First-principles data

r²SCAN shifted to the HSE06 gap predicts that BaO6PoTe in P312 has a refractive index at long wavelengths of 1.98, an electronic permittivity of 3.93, a refractive index at 589 nm of 2.04, a birefringence at long wavelengths of 0.132, a birefringence at 589 nm of 0.143 and a Abbe number of 24.
DFT-HSE06 predicts that the complex formed by Hf at the Al position and Sc at the Al position (Hf(Al)–Sc(Al)) in wurtzite aluminum nitride in P6_3mc has a transition level above valence band (+1/0) of 4.43 eV, a transition level below conduction band (+1/0) of 1.17 eV, a transition level above valence band (0/-1) of 5.19 eV and a transition level below conduction band (0/-1) of 0.40 eV.
r²SCAN+rVV10 with HSE06 band edges gives the HfNCl/GaSe vdW heterojunction an electron barrier from the lower sheet into the upper of -0.752 eV.
HSE12 gives B2GaIn4P7 in Imm2 (+1% (010) biaxial strain) an onset of strong absorption (10 per μm) of 2.908 eV, a reflectance at 589 nm of 29.72 %, a refractive index at 589 nm of 3.395, an extinction coefficient at 589 nm of 0.079, a refractive index at 193 nm of 2.144 and an extinction coefficient at 193 nm of 3.037.
DFT-r2SCAN predicts that LiEuP4O12 in C2/c has a volume of 12.6 Å³/atom.
r²SCAN+rVV10 gives ordered Mn2In2Se2.5S2.5 in Cm an elastic constant (C11) of 55.6 GPa, an elastic constant (C12) of 17.1 GPa, an elastic constant (C13) of 21.8 GPa, an elastic constant (C22) of 85.8 GPa, an elastic constant (C23) of 37.2 GPa and an elastic constant (C33) of 77.7 GPa.
DFT-r2SCAN predicts that K3(SeO4)F in I4/mcm has an electronic permittivity of 2.33, an ionic permittivity of 4.93, a refractive index of 1.53, a birefringence of 0.011, a reflectance below the gap of 0.043 and an electronic polarisability of 11.1 Å³ per formula unit.
DFT-r2SCAN gives CuErIn(11-21) in P-62m (top layer CuIn, then Er) a work function of 4.15 eV.